Calculated properties

We ran r2SCAN+rVV10 on Bi2 Sc3 Se1 (C2/m) and found that its ratio of absorption cross-section to particle volume for a small sphere suspended in water at wavelengths of 400 to 700 nm is 14 μm²/μm³ and its ratio of absorption cross-section to particle volume for a small sphere suspended in water at wavelengths of 700 to 1350 nm is 6.7 μm²/μm³. When BaPr2Sc2O7 (P42/mnm) is calculated with r²SCAN, the electron band mass is 0.84 m_0. We ran r²SCAN on Ba3 Hf2 O7 (I4/mmm) and found that its Bader partial charge averaged over Ba sites is 1.55 e, its Bader partial charge averaged over Hf sites is 2.66 e and its Bader partial charge averaged over O sites is -1.43 e. We ran r2SCAN shifted to the HSE06 gap with spin–orbit coupling on CaLaBiTe (R3m) and found that its calculated absorption edge offset above E$_g$ is 0.81 eV, its direct absorption onset at α = 10 μm⁻¹ is 1.52 eV, its direct absorption coefficient at 589 nm is 27 per μm and its theoretical maximum power conversion efficiency of a 0.5 μm thick solar cell from direct absorption is 1.0 %.